At the LDA level, NbMoS3Se (P3m1) shows a conventional cell volume of 109.8 Å³, a number of atoms in the cell of 6 and a volume per atom of 18.29 Å³.
At the PBEsol level, Ru2Ge (Fm-3m) shows a conventional cell volume (12 atoms) of 184.5 Å³.